Simulation summary

compound, space group, system, functional, volume [Å³ per atom]
chalcopyrite CdGeAs2, "I-42d, No. 122", -, optB86b-vdW, 25.5
CsLiPbSe2, "C2/m, No. 12", -, r2SCAN+rVV10, 33.7
Ag8Zn4Bi, I4/mmm, -, r²SCAN, 17.5
SnC, "P42/mnm, No. 136", -0.5% [001] uniaxial strain, rev-vdW-DF2, 17.0
Cs2ScF5, "P4/mmm, No. 123", -, r²SCAN, 23.0
InGa6N7, R3m, -1% uniaxial strain along [1-100], GGA-PBEsol, 11.9
Hf4NiAl, "I422, No. 97", -, AM05, 18.4
TlMn3AuTe4, "Ima2, No. 46", -, r2SCAN+rVV10, 30.5